Calculations on conduction electrons in rhombohedral Hf3ZrS8 in R-3m, no. 166 with r2SCAN+SOC (remark: The undoped crystal's own electrons and holes change the coefficient by 10 μV/K or more up to 10¹⁸ per cm³ at 900 K, and the second set's often at heavier doping and lower temperature too. Those values hang on the gap, and on giving electrons and holes the same relaxation time. r2SCAN usually makes a gap too narrow. HSE06 gives these bands a gap of 1.69 eV) yield a Seebeck coefficient at 300 K (doping 1e+18 per cm³) of -536 μV/K, a Seebeck coefficient at 300 K (doping 1e+19 per cm³) of -340 μV/K, a Seebeck coefficient at 300 K (doping 1e+20 per cm³) of -164 μV/K and a Seebeck coefficient at 300 K (doping 1e+21 per cm³) of -49 μV/K.

With r2SCAN+SOC, we obtain for holes in AgCuZnSnTe4 in I-4 (remark: The undoped crystal's own electrons and holes change the coefficient by 10 μV/K or more up to 10²⁰ per cm³ at 300 K, up to 10²⁰ at 600 K and up to 10²⁰ at 900 K, and the second set's often at heavier doping and lower temperature too. Those values, of which some even have their sign reversed, hang on the overlap, and on giving electrons and holes the same relaxation time. r2SCAN can close a real gap. HSE06 gives these bands a gap of 0.24 eV) a Seebeck coefficient at 300 K (doping 1e+18 per cm³) of -16 μV/K, a Seebeck coefficient at 300 K (doping 1e+19 per cm³) of -9 μV/K, a Seebeck coefficient at 300 K (doping 1e+20 per cm³) of 48 μV/K and a Seebeck coefficient at 300 K (doping 1e+21 per cm³) of 33 μV/K.

Calculations on hole carriers in orthorhombic K2ZrO3 (potassium zirconate) in Pnma, no. 62 with HSE06+SOC yield a Seebeck coefficient at 300 K (doping 1e+18 per cm³) of 671 μV/K, a Seebeck coefficient at 300 K (doping 1e+19 per cm³) of 473 μV/K, a Seebeck coefficient at 300 K (doping 1e+20 per cm³) of 276 μV/K and a Seebeck coefficient at 300 K (doping 1e+21 per cm³) of 95 μV/K.

With HSE06+SOC, we obtain for electrons in Tl2Se3 in C2/c a Seebeck coefficient at 300 K (doping 1e+18 per cm³) of -392 μV/K, a Seebeck coefficient at 300 K (doping 1e+19 per cm³) of -209 μV/K, a Seebeck coefficient at 300 K (doping 1e+20 per cm³) of -92 μV/K and a Seebeck coefficient at 300 K (doping 1e+21 per cm³) of -39 μV/K.

Calculations on hole carriers in brannerite-type magnesium metavanadate in C2/m, no. 12 with r2SCAN+SOC yield a Seebeck coefficient at 300 K (doping 1e+18 per cm³) of 722 μV/K, a Seebeck coefficient at 300 K (doping 1e+19 per cm³) of 524 μV/K, a Seebeck coefficient at 300 K (doping 1e+20 per cm³) of 327 μV/K and a Seebeck coefficient at 300 K (doping 1e+21 per cm³) of 138 μV/K.

Calculations on electrons in CaAs2 in P21/m with r2SCAN+SOC (remark: The undoped crystal's own electrons and holes change the coefficient by 10 μV/K or more up to 10¹⁹ per cm³ at 300 K, up to 10²⁰ at 600 K and up to 10²⁰ at 900 K, and the second set's often at heavier doping and lower temperature too. Those values hang on the overlap, and on giving electrons and holes the same relaxation time. r2SCAN can close a real gap) yield a Seebeck coefficient at 300 K (doping 1e+18 per cm³) of -22 μV/K, a Seebeck coefficient at 300 K (doping 1e+20 per cm³) of -100 μV/K and a Seebeck coefficient at 300 K (doping 1e+21 per cm³) of -42 μV/K.

Calculations on hole carriers in orthorhombic Ca3AlAs3 in Pnma, no. 62 with r2SCAN+SOC (remark: The undoped crystal's own electrons and holes change the coefficient by 10 μV/K or more up to 10¹⁸ per cm³ at 900 K, and the second set's often at heavier doping and lower temperature too. Those values hang on the gap, and on giving electrons and holes the same relaxation time. r2SCAN usually makes a gap too narrow. HSE06 gives these bands a gap of 1.26 eV) yield a Seebeck coefficient at 300 K (doping 1e+18 per cm³) of 427 μV/K, a Seebeck coefficient at 300 K (doping 1e+19 per cm³) of 241 μV/K, a Seebeck coefficient at 300 K (doping 1e+20 per cm³) of 111 μV/K and a Seebeck coefficient at 300 K (doping 1e+21 per cm³) of 27 μV/K.

With HSE06+SOC, we obtain for hole carriers in tetragonal Ba3GeO5 in I4/mcm, no. 140 a Seebeck coefficient at 300 K (doping 1e+18 per cm³) of 728 μV/K, a Seebeck coefficient at 300 K (doping 1e+19 per cm³) of 530 μV/K, a Seebeck coefficient at 300 K (doping 1e+20 per cm³) of 335 μV/K and a Seebeck coefficient at 300 K (doping 1e+21 per cm³) of 152 μV/K.

With HSE06+SOC, we obtain for electrons in Cd2ZnO3 in Imm2 a Seebeck coefficient at 300 K (doping 1e+18 per cm³) of -275 μV/K, a Seebeck coefficient at 300 K (doping 1e+19 per cm³) of -108 μV/K and a Seebeck coefficient at 300 K (doping 1e+20 per cm³) of -30 μV/K.

With r2SCAN+U+SOC, we obtain for conduction electrons in trigonal Ba2NiPtO6 in P-3m1, no. 164 (remark: The undoped crystal's own electrons and holes change the coefficient by 10 μV/K or more up to 10¹⁸ per cm³ at 900 K, and the second set's often at heavier doping and lower temperature too. Those values hang on the gap, and on giving electrons and holes the same relaxation time. HSE06 gives these bands a gap of 2.47 eV) a Seebeck coefficient at 300 K (doping 1e+18 per cm³) of -678 μV/K, a Seebeck coefficient at 300 K (doping 1e+19 per cm³) of -480 μV/K, a Seebeck coefficient at 300 K (doping 1e+20 per cm³) of -284 μV/K and a Seebeck coefficient at 300 K (doping 1e+21 per cm³) of -105 μV/K.

Calculations on holes in LiLa2SbO6 in P21/c with HSE06+SOC yield a Seebeck coefficient at 300 K (doping 1e+18 per cm³) of 714 μV/K, a Seebeck coefficient at 300 K (doping 1e+19 per cm³) of 516 μV/K, a Seebeck coefficient at 300 K (doping 1e+20 per cm³) of 328 μV/K and a Seebeck coefficient at 300 K (doping 1e+21 per cm³) of 165 μV/K.

With HSE06+SOC, we obtain for conduction electrons in cubic Na3SbS4 (sodium thioantimonate) in I-43m, no. 217 a Seebeck coefficient at 300 K (doping 1e+18 per cm³) of -463 μV/K, a Seebeck coefficient at 300 K (doping 1e+19 per cm³) of -275 μV/K, a Seebeck coefficient at 300 K (doping 1e+20 per cm³) of -122 μV/K and a Seebeck coefficient at 300 K (doping 1e+21 per cm³) of -64 μV/K.